G0W0@r2SCAN run on Li₄Nb₃TeO₁₂ (No. 1) finished: G0W0/r2SCAN relative band narrowing at E_F = -6 %, occupied bandwidth from G₀W₀ on top of r²SCAN = 0.76 eV, G_0W_0(r²SCAN) QP spectral weight Z at the Fermi energy = 0.568